Simulation summary

Q: What does G0W0 from r2SCAN give for rhombohedral Mg₂ScTaO₆ in R3 (gap: G0W0)?
A: The computed least direct gap by G0W0, before the exciton is 7.18 eV.